DFT results

* Cd2Os2O7 (Fd-3m): r²SCAN C$_{V}$,m at 50 K 46 J/(mol K), C$_{V}$,m at 100 K 103 J/(mol K), C$_{V}$,m at 200 K 177 J/(mol K), C$_{V}$,m at 298 K 216 J/(mol K), C$_{V}$,m at 600 K 255 J/(mol K), C$_{V}$,m at 1000 K 267 J/(mol K)
* NaHoGeO$_{4}$ (Pnma): r²SCAN entropy of lattice vibrations at 50 K 9.8 J/(mol K), entropy of lattice vibrations at 100 K 38.5 J/(mol K), entropy of lattice vibrations at 200 K 98.7 J/(mol K), entropy of lattice vibrations at 298 K 147.7 J/(mol K), entropy of lattice vibrations at 600 K 253.4 J/(mol K), entropy of lattice vibrations at 1000 K 338.1 J/(mol K)
* SrO$_{2}$ (strontium peroxide) (C2/c): r²SCAN entropy of lattice vibrations at 50 K 5.4 J/(mol K), entropy of lattice vibrations at 100 K 20.1 J/(mol K), entropy of lattice vibrations at 200 K 50.7 J/(mol K), entropy of lattice vibrations at 298 K 74.1 J/(mol K), entropy of lattice vibrations at 600 K 121.2 J/(mol K), entropy of lattice vibrations at 1000 K 157.8 J/(mol K) [experiment: SrO2 (I4/mmm): standard entropy 62 J/(mol K) (298 K)]
* La$_{3}$Ag$_{2}$Ga$_{4}$ (C2/m): r²SCAN hull distance 42 meV/atom, atomization energy per atom 3.82 eV atom⁻¹, Fermi-level density of states 0.54 per eV per atom, Sommerfeld parameter γ from the bare DOS at E$_{F}$ 11.52 mJ/(mol K²), calculated density 7.07 g/cc
* Ta$_{5}$Ru$_{6}$Pt (Immm): r²SCAN hull distance 32 meV/atom, atomization energy per atom 7.37 eV atom⁻¹, Fermi-level density of states 0.47 per eV per atom, Sommerfeld parameter γ from the bare DOS at E$_{F}$ 13.2 mJ/(mol K²), calculated density 15.2 g/cc, formation energy per atom including spin-orbit coupling -0.438 eV atom⁻¹
* CaMg$_{2}$BiAs (P3m1): PET-OMAD-S (machine-learned potential) S(298.15 K) 181.55 J/(mol K)
* Zn$_{2}$SnSiN$_{4}$ (Pmn2$_{1}$): r²SCAN C$_{V}$,m at 50 K 19.2 J/(mol K), C$_{V}$,m at 100 K 54.4 J/(mol K), C$_{V}$,m at 200 K 104.8 J/(mol K), C$_{V}$,m at 298 K 138.4 J/(mol K), C$_{V}$,m at 600 K 179.2 J/(mol K), C$_{V}$,m at 1000 K 191.2 J/(mol K)
* Sr$_{2}$La$_{3}$Sn$_{4}$ (P2$_{1}$/c): r²SCAN hull distance 0.0 meV/atom, atomization energy per atom 4.03 eV atom⁻¹, Fermi-level density of states 0.34 per eV per atom, Sommerfeld parameter γ from the bare DOS at E$_{F}$ 7.29 mJ/(mol K²), calculated density 5.64 g/cc, formation energy per atom including spin-orbit coupling -0.874 eV atom⁻¹
* MoAlB$_{4}$ (P6/mmm): PBEsol+DMFT Sommerfeld coefficient γ 5.994 mJ/(mol K²)
* HfZrZn$_{17}$ (R3m): r²SCAN hull distance 11 meV/atom, atomization energy per atom 2.11 eV atom⁻¹, Fermi-level density of states 0.22 per eV per atom, Sommerfeld parameter γ from the bare DOS at E$_{F}$ 9.9 mJ/(mol K²), calculated density 8.25 g/cc, formation energy per atom including spin-orbit coupling -0.157 eV atom⁻¹
* amorphous W30Ni25P25Ta20: r²SCAN (remark: a learned potential made the glass) DOS(E$_{F}$) 0.54 per eV per atom, bare Sommerfeld coefficient 1.6 ×10⁻⁴ k_B/K per atom
* Co$_{2}$Pt$_{2}$Ni$_{5}$ (C2/m): PBEsol+DMFT Sommerfeld coefficient γ 176.49 mJ/(mol K²)
* Mg$_{4}$HfN$_{4}$ (Pnnm): PET-MAD, harmonic, on a structure that the potential relaxed and DFT didn't upper-to-lower edge frequency ratio of the lowest phonon band gap (machine-learning potential, 1 if no gap) 1, zero-point energy from a machine-learned potential 70.8 meV/atom, S$_{vib}$ (298 K, MLIP) 147.6 J/(mol K)
* NiCuTe (F$\bar{4}$3m), -3% equibiaxial strain in (001): PBEsol+DMFT Sommerfeld coefficient γ 4.386 mJ/(mol K²)
* HgCdO$_{2}$ (C2/m): r²SCAN entropy of lattice vibrations at 50 K 20.4 J/(mol K), entropy of lattice vibrations at 100 K 48.0 J/(mol K), entropy of lattice vibrations at 200 K 91.6 J/(mol K), entropy of lattice vibrations at 298 K 123.6 J/(mol K), entropy of lattice vibrations at 600 K 187.2 J/(mol K), entropy of lattice vibrations at 1000 K 236.8 J/(mol K)
* ZrMoZn (R-3m): r²SCAN hull distance 84 meV/atom, atomization energy per atom 4.43 eV atom⁻¹, Fermi-level density of states 0.68 per eV per atom, Sommerfeld parameter γ from the bare DOS at E$_{F}$ 4.83 mJ/(mol K²), calculated density 7.96 g/cc
* Sc$_{2}$NbB$_{6}$ (P6/mmm): r²SCAN lowest ω$_{opt}$(Γ) (< 0 if imaginary) 269.4 cm-1, mean coefficient of linear thermal expansion at T = 300 K 5.348 ×10⁻⁶ K⁻¹, macroscopic Grüneisen parameter at 300 K 1.371, heat capacity C$_{p}$ at 300 K 141.12 J/(mol K), S(298.15 K) 96.30 J/(mol K)
* Ti$_{3}$SiN$_{2}$ (P6$_{3}$/mmc): r²SCAN hull distance 42 meV/atom, atomization energy per atom 6.23 eV atom⁻¹, Fermi-level density of states 0.39 per eV per atom, Sommerfeld parameter γ from the bare DOS at E$_{F}$ 5.46 mJ/(mol K²), calculated density 4.89 g/cc
* Ni2Zn3Ge (Fd-3m): r²SCAN hull distance 13 meV/atom, atomization energy per atom 3.14 eV atom⁻¹, Fermi-level density of states 0.32 per eV per atom, Sommerfeld parameter γ from the bare DOS at E$_{F}$ 4.50 mJ/(mol K²), calculated density 8.25 g/cc [experiment: density 7.96 g/cm³ (Ni2SiZn3 type, X-ray density, X-ray diffraction)]
* La$_{3}$BO$_{3}$N$_{2}$ (Pnma): r²SCAN C$_{V}$,m at 50 K 35.1 J/(mol K), C$_{V}$,m at 100 K 87.3 J/(mol K), C$_{V}$,m at 200 K 144.0 J/(mol K), C$_{V}$,m at 298 K 171.9 J/(mol K), C$_{V}$,m at 600 K 205.2 J/(mol K), C$_{V}$,m at 1000 K 216.9 J/(mol K)
* VTeSe (P$\bar{1}$): r2SCAN+rVV10 hull distance 116 meV/atom, atomization energy per atom 4.02 eV atom⁻¹, Fermi-level density of states 0.32 per eV per atom, Sommerfeld parameter γ from the bare DOS at E$_{F}$ 2.28 mJ/(mol K²), calculated density 6.06 g/cc, formation energy per atom including spin-orbit coupling -0.636 eV atom⁻¹
* Li$_{2}$CN$_{2}$ (lithium cyanamide) (I4/mmm): r2SCAN+rVV10, harmonic edge wavenumber ratio ν$_{high}$/ν$_{low}$ for the first gap in the r2SCAN lattice vibration spectrum (1 in the absence of a gap) 1.13, DFT-r2SCAN zero point energy 106.1 meV/atom, vibrational entropy S$_{vib}$ at 298 K (r2SCAN) 69.5 J/(mol K)
* a-Si$_{19.2}$B$_{11.1}$Ca$_{3.7}$La$_{3}$O$_{63.1}$: r2SCAN+rVV10 (remark: a learned potential made the glass) vibrational entropy at 300 K 1.85 k_B per atom, phonon zero-point energy 104 meV/atom
* TiCo8 (I4/mmm): PBEsol+DMFT Sommerfeld coefficient γ 101.16 mJ/(mol K²)